ZnInGeAs3 [Cm] / HSE06 with spin–orbit coupling / electron effective mass 0.04 electron masses
Pb3Bi2Te2Se4 [R-3m, rhombohedral] / r2SCAN+rVV10 / electron effective mass 0.16 electron masses
brookite TiO2 [Pbca], +1.8% shear strain between [001] and [100] / r²SCAN / electron effective mass 1.36 electron masses; vs expt.: unstrained TiO2 (anatase, I41/amd): electron mass = 1 m_e (single crystal)
Y3BiS6 (yttrium bismuth sulfide) [P21/m, monoclinic] / r2SCAN+rVV10, without spin-orbit coupling, over all directions / electron effective mass 0.81 electron masses
Tl2Hg3S4 (thallium mercury sulfide) [C2/c, monoclinic] / r2SCAN+rVV10 / electron effective mass 0.36 electron masses
Lu2S2O6ClF [Pm, monoclinic] / r²SCAN (remark: doubtful) / electron effective mass 1.27 electron masses
AgCoPaO4 (silver cobalt protactinium oxide) [Imma, orthorhombic] / r2SCAN+U / electron effective mass 1.30 electron masses
Ag3IrF7 (silver iridium fluoride) [Cm, monoclinic] / r²SCAN / electron effective mass 12.00 electron masses
epsilon-Bi2O3 [Pccn, orthorhombic] / r²SCAN / electron effective mass 0.60 electron masses
Rb4HI3 [Pm-3m, cubic] / mTASK / electron effective mass 0.60 electron masses
Na3Cr3SnS8 (sodium chromium tin sulfide) [R-3m, rhombohedral] / r²SCAN / electron effective mass 0.53 electron masses
Cs3Mg2Br5Cl2 [I4/mmm] / r2SCAN+rVV10 / electron effective mass 0.47 electron masses
K2TbDySe4 (potassium terbium dysprosium selenide) [P2/m, monoclinic] / r2SCAN+rVV10 / electron effective mass 0.52 electron masses
SrCd2TeO6 [R-3, rhombohedral] / r2SCAN+D4 / electron effective mass 0.31 electron masses
Sr2H3Br [P-3m1, trigonal] / r²SCAN / electron effective mass 0.54 electron masses
Ge2H6O2Te [Cmcm, orthorhombic] / PBEsol+D3(BJ) / electron effective mass 0.52 electron masses
Kr [Fm-3m, cubic] / HSE03 / electron effective mass 0.53 electron masses; vs expt.: Kr (solid, Fm-3m): electron mass = 0.5 m_e (from Wannier series of methyl iodide impurity, impurity absorption spectra)
K3SF [Pm-3m, cubic] / PBEsol / electron effective mass 0.32 electron masses
BaMgCr2O8 [P-3m1] / r²SCAN / electron effective mass 5.80 electron masses
RbK4F5 [C2/m] / r2SCAN+D4 / electron effective mass 0.53 electron masses
CsCrVCl6 (cesium chromium vanadium chloride) [P312, trigonal] / r2SCAN+U+rVV10 / electron effective mass 21.00 electron masses
C6H2O2Cl4·3H2O [P-1, triclinic] / r2SCAN+rVV10 / electron effective mass 1.10 electron masses
TlSr2YCu2O7 [Pmm2, orthorhombic] / r²SCAN / electron effective mass 1.10 electron masses
Na2MgSn2S6 (sodium magnesium tin sulfide) [C2/m, monoclinic] / r²SCAN / electron effective mass 0.78 electron masses
Ag2HgNpO6 [P-1] / r²SCAN / electron effective mass 5.10 electron masses
Tl2SeBr4Cl2 [I4/mmm, tetragonal] / r2SCAN+rVV10 / electron effective mass 0.41 electron masses
CuAl2AsS2 [I-4m2] / TASK (remark: doubtful) / electron effective mass 0.44 electron masses
MgIn2F4 (magnesium indium fluoride) [C2/c, monoclinic] / r²SCAN / electron effective mass 0.75 electron masses
CsCuHgS2 (cesium copper mercury sulfide) [P2/c, monoclinic] / r2SCAN+rVV10 / electron effective mass 0.67 electron masses
Tl2U3SbO12 [C2/m, monoclinic] / r2SCAN+U / electron effective mass 31.00 electron masses
C14H14N2Na2O5 [Pc, monoclinic] / r2SCAN+rVV10 / electron effective mass 6.90 electron masses
Sn2H2Cl4 [P21/c, monoclinic] / rMS-RPBEl (remark: doubtful) / electron effective mass 1.76 electron masses